Computed values

Within DFT (r2SCAN), Fe3Rh4Ir2 (space group C2/m) is found to have an energy above the ground-state hull of 84 meV per atom, a cohesive energy of the solid of 5.64 eV per atom, a DOS(E_F) of 0.93 per eV per atom, a Sommerfeld parameter γ from the bare DOS at E_F of 19.80 mJ/(mol K²), a theoretical density of 13.24 g/cc and a spin-orbit-corrected formation energy per atom of -0.085 eV per atom. Within DFT (r2SCAN), Nb12IrIn3 (space group Pmmm) is found to have an energy above the ground-state hull of 17 meV per atom, a cohesive energy of the solid of 5.89 eV per atom, a DOS(E_F) of 0.94 per eV per atom, a Sommerfeld parameter γ from the bare DOS at E_F of 35.4 mJ/(mol K²), a theoretical density of 9.39 g/cc and a spin-orbit-corrected formation energy per atom of -0.173 eV per atom. GdUTe4 (space group Imm2) was studied in r2SCAN+rVV10, where its energy above the ground-state hull equals 0.0 meV per atom, its cohesive energy of the solid equals 4.62 eV per atom, its DOS(E_F) equals 0.51 per eV per atom, its Sommerfeld parameter γ from the bare DOS at E_F equals 7.20 mJ/(mol K²), its theoretical density equals 8.14 g/cc and its spin-orbit-corrected formation energy per atom equals -1.223 eV per atom. Within DFT (r2SCAN), Sc4CoRh (space group C2/c) is found to have an energy above the ground-state hull of 51 meV per atom, a cohesive energy of the solid of 4.80 eV per atom, a DOS(E_F) of 0.63 per eV per atom, a Sommerfeld parameter γ from the bare DOS at E_F of 8.94 mJ/(mol K²) and a theoretical density of 4.82 g/cc. Fe5Ga3Ge2 (space group Cmcm) was studied in DFT (r2SCAN), where its energy above the ground-state hull equals 45 meV per atom, its cohesive energy of the solid equals 4.01 eV per atom, its DOS(E_F) equals 0.36 per eV per atom, its Sommerfeld parameter γ from the bare DOS at E_F equals 8.5 mJ/(mol K²) and its theoretical density equals 7.64 g/cc. Within DFT (r2SCAN), La3CoAl3Ge2 (space group P-62m) is found to have an energy above the ground-state hull of 88 meV per atom, a cohesive energy of the solid of 4.56 eV per atom, a DOS(E_F) of 0.30 per eV per atom, a Sommerfeld parameter γ from the bare DOS at E_F of 6.39 mJ/(mol K²) and a theoretical density of 5.84 g/cc. Y3RhPd2 (space group Cmmm) was studied in DFT (r2SCAN), where its energy above the ground-state hull equals 21 meV per atom, its cohesive energy of the solid equals 5.22 eV per atom, its DOS(E_F) equals 0.50 per eV per atom, its Sommerfeld parameter γ from the bare DOS at E_F equals 7.02 mJ/(mol K²) and its theoretical density equals 7.71 g/cc. Within DFT (r2SCAN), LaPd2Ga (space group R-3m) is found to have an energy above the ground-state hull of 34 meV per atom, a cohesive energy of the solid of 4.61 eV per atom, a DOS(E_F) of 0.54 per eV per atom, a Sommerfeld parameter γ from the bare DOS at E_F of 5.08 mJ/(mol K²) and a theoretical density of 8.44 g/cc. Within DFT (r2SCAN), CaMg3 (space group P63/mmc) is found to have an energy above the ground-state hull of 53 meV per atom, a cohesive energy of the solid of 1.85 eV per atom, a DOS(E_F) of 0.51 per eV per atom, a Sommerfeld parameter γ from the bare DOS at E_F of 4.84 mJ/(mol K²) and a theoretical density of 1.75 g/cc. Within DFT (r2SCAN), V2Cr4Al3C3 (space group C2/c) is found to have an energy above the ground-state hull of 51 meV per atom, a cohesive energy of the solid of 5.02 eV per atom, a DOS(E_F) of 0.60 per eV per atom, a Sommerfeld parameter γ from the bare DOS at E_F of 16.9 mJ/(mol K²) and a theoretical density of 5.15 g/cc. Within DFT (r2SCAN), CaMgGa4 (space group P-6m2) is found to have an energy above the ground-state hull of 0.0 meV per atom, a cohesive energy of the solid of 2.92 eV per atom, a DOS(E_F) of 0.20 per eV per atom, a Sommerfeld parameter γ from the bare DOS at E_F of 2.76 mJ/(mol K²) and a theoretical density of 4.86 g/cc. Ba2Sr3Sn4 (space group P21/c) was studied in DFT (r2SCAN), where its energy above the ground-state hull equals 24 meV per atom, its cohesive energy of the solid equals 3.28 eV per atom, its DOS(E_F) equals 0.89 per eV per atom, its Sommerfeld parameter γ from the bare DOS at E_F equals 18.90 mJ/(mol K²), its theoretical density equals 4.84 g/cc and its spin-orbit-corrected formation energy per atom equals -0.786 eV per atom. Within DFT (r2SCAN), ordered Y3AuSe1.5S0.5 (space group C2/m) is found to have an energy above the ground-state hull of 32 meV per atom, a cohesive energy of the solid of 5.20 eV per atom, a DOS(E_F) of 0.46 per eV per atom, a Sommerfeld parameter γ from the bare DOS at E_F of 6.42 mJ/(mol K²), a theoretical density of 6.82 g/cc and a spin-orbit-corrected formation energy per atom of -1.708 eV per atom. Within DFT (r2SCAN), BaPtAl2 (space group Cmcm) is found to have an energy above the ground-state hull of 0.0 meV per atom, a cohesive energy of the solid of 4.58 eV per atom, a DOS(E_F) of 0.54 per eV per atom, a Sommerfeld parameter γ from the bare DOS at E_F of 5.12 mJ/(mol K²), a theoretical density of 6.55 g/cc and a spin-orbit-corrected formation energy per atom of -0.852 eV per atom. Within DFT (r2SCAN), Sr2ScRh4As3 (space group P-4m2) is found to have an energy above the ground-state hull of 57 meV per atom, a cohesive energy of the solid of 4.73 eV per atom, a DOS(E_F) of 0.39 per eV per atom, a Sommerfeld parameter γ from the bare DOS at E_F of 9.1 mJ/(mol K²) and a theoretical density of 7.50 g/cc. La2Rh3GaSi4 (space group P-4m2) was studied in DFT (r2SCAN), where its energy above the ground-state hull equals 60 meV per atom, its cohesive energy of the solid equals 5.51 eV per atom, its DOS(E_F) equals 0.51 per eV per atom, its Sommerfeld parameter γ from the bare DOS at E_F equals 12.1 mJ/(mol K²) and its theoretical density equals 7.13 g/cc. NpCoGe (space group P-1) was studied in DFT (r2SCAN), where its energy above the ground-state hull equals 15 meV per atom, its cohesive energy of the solid equals 4.79 eV per atom, its DOS(E_F) equals 0.75 per eV per atom, its Sommerfeld parameter γ from the bare DOS at E_F equals 5.34 mJ/(mol K²), its theoretical density equals 10.78 g/cc and its spin-orbit-corrected formation energy per atom equals -0.438 eV per atom. Within DFT (r2SCAN), SrRhCd2 (space group Cmcm) is found to have an energy above the ground-state hull of 23 meV per atom, a cohesive energy of the solid of 2.70 eV per atom, a DOS(E_F) of 0.47 per eV per atom, a Sommerfeld parameter γ from the bare DOS at E_F of 4.40 mJ/(mol K²) and a theoretical density of 7.29 g/cc. Within DFT (r2SCAN), TaNbNiP (space group P21/m) is found to have an energy above the ground-state hull of 15 meV per atom, a cohesive energy of the solid of 6.40 eV per atom, a DOS(E_F) of 0.48 per eV per atom, a Sommerfeld parameter γ from the bare DOS at E_F of 4.48 mJ/(mol K²), a theoretical density of 10.52 g/cc and a spin-orbit-corrected formation energy per atom of -0.791 eV per atom. Within DFT (r2SCAN), NiPd4Ag2 (space group Cmmm) is found to have an energy above the ground-state hull of 44 meV per atom, a cohesive energy of the solid of 3.84 eV per atom, a DOS(E_F) of 0.55 per eV per atom, a Sommerfeld parameter γ from the bare DOS at E_F of 9.03 mJ/(mol K²) and a theoretical density of 10.91 g/cc. PrAlGe (space group I41md) was studied in DFT (r2SCAN), where its energy above the ground-state hull equals 0.0 meV per atom, its DOS(E_F) equals 0.06 per eV per atom, its Sommerfeld parameter γ from the bare DOS at E_F equals 0.42 mJ/(mol K²) and its theoretical density equals 5.87 g/cc. Ba3Ag2Sb4 (space group C2/m) was studied in r2SCAN+rVV10, where its energy above the ground-state hull equals 67 meV per atom, its cohesive energy of the solid equals 3.54 eV per atom, its DOS(E_F) equals 0.13 per eV per atom, its Sommerfeld parameter γ from the bare DOS at E_F equals 2.70 mJ/(mol K²), its theoretical density equals 6.26 g/cc and its spin-orbit-corrected formation energy per atom equals -0.853 eV per atom. Within DFT (r2SCAN), Ta7Fe6 (space group R-3m) is found to have an energy above the ground-state hull of 0.0 meV per atom, a cohesive energy of the solid of 6.53 eV per atom, a DOS(E_F) of 0.72 per eV per atom, a Sommerfeld parameter γ from the bare DOS at E_F of 22.1 mJ/(mol K²), a theoretical density of 13.8 g/cc and a spin-orbit-corrected formation energy per atom of -0.096 eV per atom. Co3Al3Si4 (space group Im-3m) was studied in DFT (r2SCAN), where its energy above the ground-state hull equals 41 meV per atom, its cohesive energy of the solid equals 4.71 eV per atom, its DOS(E_F) equals 0.27 per eV per atom, its Sommerfeld parameter γ from the bare DOS at E_F equals 6.3 mJ/(mol K²) and its theoretical density equals 4.73 g/cc.